DFT results

PBEsol run on xenotime YPO4 finished: unit-cell volume = 284.5 Å³, number of formula units Z = 4, volume per atom = 11.86 Å³
r²SCAN+D3(BJ) run on Zn3Hg2Se4Te in R3m finished: unit-cell volume (hexagonal axes) = 782.9 Å³, number of formula units Z = 3
SevenNet-l3i5 (machine-learned potential) run on WTa3Nb8 in C2/m finished: unit-cell volume (Z = 2) = 437.5 Å³
revTPSS run on CaSrNCl in R-3m finished: unit-cell volume (hexagonal axes) = 506.8 Å³, number of formula units Z = 6
r²SCAN+rVV10 run on C24H20Cl2O2 in P-1 finished: unit-cell volume = 461.8 Å³, number of formula units Z = 1
PBEsol+D3(BJ) run on Cu4U2Sb5 in I4/mmm finished: unit-cell volume (22 atoms) = 425.1 Å³, volume per atom = 19.32 Å³
r²SCAN run on Al4ZrC4 in P-3m1 finished: unit-cell volume (18 atoms) = 212.6 Å³, volume per atom = 11.81 Å³
TM run on Sr4PSbI2 in P2/m finished: unit-cell volume (Z = 1) = 291.4 Å³, volume per atom = 36.43 Å³